Compound & Theory & Result \\
\hline
GeS(001) grown on CuBSe$_2$(101) & r2SCAN+rVV10 with HSE06 band edges & valence band offset E$_v$(GeS) − E$_v$(CuBSe$_2$) 0.12 eV; conduction band offset E$_c$(GeS) − E$_c$(CuBSe$_2$) -0.54 eV \\
MoO$_3$(100) grown on SnSb$_2$Te$_4$(0001) & r2SCAN+rVV10 with HSE06 band edges & valence band offset E$_v$(MoO$_3$) − E$_v$(SnSb$_2$Te$_4$) -2.62 eV; conduction band offset E$_c$(MoO$_3$) − E$_c$(SnSb$_2$Te$_4$) 0.369 eV \\
P-3m1 La2O3(01-11) on I-42m Cu2ZnGeS4(001) & r2SCAN+rVV10 with HSE06 band edges & valence band offset E$_v$(La$_2$O$_3$) − E$_v$(Cu$_2$ZnGeS$_4$) -1.93 eV; conduction band offset E$_c$(La$_2$O$_3$) − E$_c$(Cu$_2$ZnGeS$_4$) 1.69 eV \\
TaBO$_4$(100) grown on YCuO$_2$(11$\bar{2}$0) & r2SCAN+rVV10 with HSE06 band edges & valence band offset E$_v$(TaBO$_4$) − E$_v$(YCuO$_2$) -2.50 eV; conduction band offset E$_c$(TaBO$_4$) − E$_c$(YCuO$_2$) -1.13 eV \\
SrTe(100) grown on ZrGeO$_4$(001) & r2SCAN+rVV10 with HSE06 band edges & valence band offset E$_v$(SrTe) − E$_v$(ZrGeO$_4$) 3.41 eV; conduction band offset E$_c$(SrTe) − E$_c$(ZrGeO$_4$) -0.216 eV \\
KBr(100) grown on Sr$_4$As$_2$O(001) & r2SCAN+rVV10 with HSE06 band edges & valence band offset E$_v$(KBr) − E$_v$(Sr$_4$As$_2$O) -3.35 eV; conduction band offset E$_c$(KBr) − E$_c$(Sr$_4$As$_2$O) 0.418 eV \\
Fddd Ag2SeO4(011) on P4/nmm LaOF(100) & r2SCAN+rVV10 with HSE06 band edges & valence band offset E$_v$(Ag$_2$SeO$_4$) − E$_v$(LaOF) 1.11 eV; conduction band offset E$_c$(Ag$_2$SeO$_4$) − E$_c$(LaOF) -3.24 eV \\
AlTaO$_4$(010) grown on TeO$_3$(10$\bar{1}$1) & r2SCAN+rVV10 with HSE06 band edges & valence band offset E$_v$(AlTaO$_4$) − E$_v$(TeO$_3$) 0.391 eV; conduction band offset E$_c$(AlTaO$_4$) − E$_c$(TeO$_3$) 2.23 eV \\